Calculated properties

| compound | space group | functional | result |
|---|---|---|---|
| Co₄NiNb | F-43m | SOGGA | conventional cell volume 272.3 Å³; number of formula units Z 4 |
| Zn₅MgO₆ | Cm | DFT (PBEsol) | conventional cell volume 282.7 Å³; number of atoms in the cell 24 |
| PbGeSTe | Cm | PET-MAD-S 1.6 (machine-learned potential) | conventional cell volume 454.5 Å³; number of formula units Z 4 |
| GeBi₂Sb₂Se₇ | P3m1 | DFT-LDA | conventional cell volume (12 atoms) 305.5 Å³; volume per atom 25.46 Å³ |
| InTi₂N MAX phase | - | DFT (PBEsol) | conventional cell volume (8 atoms) 112.1 Å³ |
| SnZn₃Na₂P₄ | Cm | r²SCAN+rVV10 | conventional cell volume (Z = 2) 403.8 Å³ |
| Zn₂CaO₃ | Amm2 | r2SCAN meta-GGA | conventional cell volume (Z = 26) 1953 Å³; volume per atom 12.52 Å³ |
| SnBa₂CsS₄Cl | P2₁/c | DFT (PBE) | conventional cell volume (Z = 4) 1156 Å³ |
| CuCsS₆ | P-1 | r²SCANh | conventional cell volume 838.1 Å³; number of formula units Z 4 |
| magnesium metasilicate (MgSiO₃) | R32 | DFT (PBE) | conventional cell volume (hexagonal axes) 267.2 Å³; number of formula units Z 6; volume per atom 8.908 Å³ |
| CsRbN₆ | P4/mbm | r2SCAN meta-GGA | conventional cell volume 323.5 Å³; number of formula units Z 2; volume per atom 20.22 Å³ |
| potassium fluoride (KF) | Fm-3m | r2SCAN meta-GGA | conventional cell volume (Z = 4) 150.3 Å³ |
| rock-salt NaF | Fm-3m | PET-OMAD-S (machine-learned potential) | conventional cell volume (8 atoms) 100.4 Å³ |
| Al₂YTiO₆ | P4/mmm | SevenNet-l3i5 (machine-learned potential) | conventional cell volume (Z = 1) 97.95 Å³; volume per atom 9.795 Å³ |
| ScLaS₂ | R-3m | HISS | conventional cell volume (hexagonal axes, Z = 3) 252.2 Å³; volume per atom 21.02 Å³ |
| Mg₄CsPAs₂ | P4/mmm | r2SCAN meta-GGA | conventional cell volume (8 atoms) 210.9 Å³ |